First-principles data

* cubic Y4SbTe3 (Pm-3m): r²SCAN+rVV10 interband ε2 (3 eV) 5.2, interband ε2 (5 eV) 8.8
* monoclinic HfI4 (hafnium tetraiodide) (C2/c), hafnium interstitial: HSE06 transition level above valence band (+4/+3) 0.39 eV, transition level below conduction band (+4/+3) 2.48 eV, transition level above valence band (+3/+2) 0.87 eV, transition level below conduction band (+3/+2) 1.99 eV, transition level above valence band (+2/+1) 1.56 eV, transition level below conduction band (+2/+1) 1.31 eV
* tetragonal AuCu2Pd5 (I4/mmm): r2SCAN resistivity times mean free path along worst axis 8.84 ×10⁻¹⁶ Ω m²
* C12H22Br2 (C2/c): r²SCAN+rVV10 theoretical band gap 2.79 eV
* tetragonal Al4AuPd3Ca2 (P-4m2): r2SCAN reflectance (450 nm) 65 %, reflectance (550 nm) 73 %, reflectance (633 nm) 73 %, reflectance (650 nm) 75 %
* monoclinic AgYBaSe3 (P21/m): r²SCAN+rVV10 electron mass (along b) 0.31 m_e, electron mass (at 5° from a) 0.37 m_e, electron mass (at 5° from the normal to the ab plane) 2.5 m_e
* rhombohedral VNaRb2F6 (R-3m): r²SCAN+U rms displacement at 298 K (F, c) 0.127 Å, rms displacement at 298 K (F, perpendicular to c) 0.124 Å
* cubic InLiRb2F6 (Fm-3m): r²SCAN with spin–orbit coupling valence spin splitting 0.00 meV, valence spin splitting coefficient α 0.00 eV Å, conduction spin splitting 0.00 meV, conduction spin splitting coefficient α 0.00 eV Å
* cubic PdPbCs2Cl6 (Fm-3m): r²SCAN+rVV10 mean Bader basin volume (Cs) 38.1 Å³, mean Bader basin volume (Pb) 22.1 Å³, mean Bader basin volume (Pd) 15.4 Å³, mean Bader basin volume (Cl) 30.5 Å³
* orthorhombic MgSiAsP (I212121), oxygen substitutional on arsenic: r²SCAN with HSE06 band edges zero phonon line (hole capture at charge 0) 0.99 eV, relaxation energy (hole capture at charge 0) 0.47 eV, mean phonon energy (hole capture at charge 0) 29 meV, lower bound on the Huang Rhys factor (hole capture at charge 0) 16.0, classical barrier to nonradiative capture (hole capture at charge 0) 0.14 eV, emission peak if radiative (hole capture at charge 0) 0.52 eV
* trigonal W3VS4Te4 (P3m1): TPSS (remark: doubtful: it includes the strain energy of another functional's geometry) formation energy -0.26 eV/atom
* rhombohedral Ga12Zn6Ba (R-3m): r2SCAN interband ε2 (0.5 eV) 201, interband ε2 (0.75 eV) 140, interband ε2 (1 eV) 86, interband ε2 (1.25 eV) 68, interband ε2 (1.5 eV) 49, interband ε2 (2 eV) 24
* monoclinic CrPS4 (chromium thiophosphate) (C2/m): r²SCAN+rVV10 electrons per atom (filled shells, Cr 3d) 4.8, band centre from the valence band top (filled shells, Cr 3d) -2.45 eV, electrons per atom (filled shells, P 3p) 2.8, electrons per atom (filled shells, S 3p) 4.4, band centre from the valence band top (filled shells, S 3p) -3.31 eV
* orthorhombic ordered Ba1.5Sr1.5Ag2 (Amm2): r2SCAN wavelength (dip in reflectance) 480 nm, reflectance (dip in reflectance) 48 %
* orthorhombic CdYbNa2Sb2(001) (Pmc21), terminated by a half-occupied layer of Na, with Yb beneath: r²SCAN+rVV10 work function 2.61 eV
* Cs2NpO4 (I4/mmm), temperature: 300: r²SCAN+U (remark: without scattering by spins) lattice thermal conductivity in its best direction at 300 K by the Boltzmann equation in r2SCAN+U 5.97 W/(m K), mean lattice thermal conductivity with one isotope of each element at 300 K by the Boltzmann equation in r2SCAN+U 4.41 W/(m K), lattice thermal conductivity along a at 300 K by the Boltzmann equation in r2SCAN+U 5.97 W/(m K), lattice thermal conductivity along b at 300 K by the Boltzmann equation in r2SCAN+U 5.97 W/(m K), lattice thermal conductivity along c at 300 K by the Boltzmann equation in r2SCAN+U 1.22 W/(m K)